orthorhombic V5W3 (Cmmm) by AM05 → unit cell volume (Z = 2) 223.1 Å³
orthorhombic HfTiZr3N5 (Imm2) by PET-OMat-S (machine-learned potential) → cell volume 231.7 Å³, number of formula units Z 2
orthorhombic Bi3InO6 (Cmc21) by r2SCAN+rVV10 → unit cell volume (Z = 4) 628.0 Å³
Mg3SbN (Pm-3m) by r²SCAN → unit cell volume (Z = 1) 82.00 Å³
orthorhombic BeGeN2 (Cmmm) by HSE → unit cell volume (16 atoms) 151.7 Å³
monoclinic gadolinium sesquichloride (C2/m) by r2SCAN+rVV10 → volume of the unit cell 531.4 Å³, number of formula units Z 4
orthorhombic Ta2W2CN3 (Pmm2) by r²SCAN → unit cell volume (Z = 1) 84.11 Å³
hexagonal Ti2VAlC2 (P63mc) by r2SCAN+SOC → cell volume 144.0 Å³, number of atoms in the cell 12
BaZnIn6 (P4/mmm) by r²SCAN → cell volume (8 atoms) 221.3 Å³
monoclinic Y5ScAs6 (C2/m) by r²SCAN → cell volume 576.7 Å³, number of formula units Z 2
rhombohedral CaSb2HfO6 (R3) by GGA-PBEsol → unit-cell volume (hexagonal axes, 30 atoms) 474.5 Å³, volume per atom 15.82 Å³
PdIn3Zn4 (P4/mmm) by WC → volume of the unit cell (8 atoms) 144.9 Å³
monoclinic Ga2InBAs4 (Pm) by SevenNet-l3i5 (machine-learned potential) → unit-cell volume 178.8 Å³, number of atoms in the cell 8, volume per atom 22.36 Å³
rhombohedral Hg7S6Se (R3m) by GGA-PBE → conventional cell volume (hexagonal axes, 42 atoms) 1157 Å³, volume per atom 27.55 Å³
hexagonal Hf5ZrO6 (P-6) by GGA-PBEsol → cell volume V (12 atoms) 147.8 Å³, volume per atom 12.32 Å³
tetragonal ZrMoC (I41md) by GGA-PBEsol → unit cell volume (Z = 4) 173.1 Å³, volume per atom 14.42 Å³
WO3 (Ima2) by r²SCAN → cell volume V 217.8 Å³, number of formula units Z 4
trigonal Sc2GaN3 (P-3m1) by GGA-PBE → cell volume V 65.66 Å³, number of atoms in the cell 6
In3BAsSb3 (R3m) by HSE → unit cell volume (hexagonal axes) 696.8 Å³, number of formula units Z 3
monoclinic NiFeSe4 (P2/m) by r²SCAN → unit cell volume (Z = 1) 105.8 Å³, volume per atom 17.63 Å³
rhombohedral KInCl3 (R3) by GGA-PBEsol → unit cell volume (hexagonal axes) 919.2 Å³, number of formula units Z 6, volume per atom 30.64 Å³
CdInSbS (R3m) by PET-OMAD-S+D3(BJ) (machine-learned potential) → unit cell volume (hexagonal axes, Z = 3) 344.6 Å³, volume per atom 28.72 Å³
tetragonal TiVGe (P4/nmm) by GGA-PBEsol → cell volume V 87.75 Å³, number of atoms in the cell 6
orthorhombic K2Li2TiTe4 (C222) by GGA-PBEsol → unit-cell volume (18 atoms) 570.3 Å³
orthorhombic germanium(IV) oxide (Ama2) by GGA-PBEsol → unit-cell volume 392.3 Å³, number of atoms in the cell 24
rhombohedral zirconium(IV) selenide (R-3m) by r2SCAN+D3(BJ) → cell volume (hexagonal axes, 9 atoms) 236.1 Å³
tetragonal SrCoCdGa2 (P4/mmm) by DFT-LDA → unit cell volume (Z = 1) 100.3 Å³
tetragonal NiCu4 (I4/m) by r2SCAN+rVV10 → unit-cell volume (Z = 2) 110.5 Å³
cubic YPdSb (F-43m) by HSE06+D3 → cell volume V (Z = 4) 268.3 Å³
monoclinic Cd4S2TeSe (Pm) by PET-OMAD-S (machine-learned potential) → cell volume V 222.3 Å³, number of atoms in the cell 8, volume per atom 27.78 Å³
tetragonal potassium trifluorocobaltate(II) (P4/mmm) by MACE-MPA-0 (machine-learned potential) → unit-cell volume 71.40 Å³, number of atoms in the cell 5, volume per atom 14.28 Å³
Pb3Sn2Se5 (C2/m) by r²SCAN → unit-cell volume 572.7 Å³, number of atoms in the cell 20, volume per atom 28.64 Å³